Calculations on Co3Pt (I4/mmm) with HSEsol yield a total magnetic moment per formula unit of 6.32 μB. With PBE, we obtain for F2 Fe1 (No. 60) a total magnetic moment per formula unit of 0.00 μB.